Simulation summary

r²SCAN run on LaPbH (Cmcm, #63) finished: d_NN(La–H) = 2.52 Å, minimum Pb–Pb interatomic distance = 2.98 Å
r2SCAN+rVV10 run on Sr2CaBi2 (P-3m1, #164) finished: volume per atom = 38 A^3/atom
r²SCAN run on La2RuAgGa (P21/m, #11) finished: ε_2^inter(0.5 eV) = 80, ε_2^inter(0.75 eV) = 52, ε_2^inter(1 eV) = 38, ε_2^inter(1.25 eV) = 29, ε_2^inter(1.5 eV) = 25, ε_2^inter(2 eV) = 21
r2SCAN+U run on Ca2CrO4 (Pna21, #33) finished: splitting between the top valence band and the next same-spin band = 0.00 eV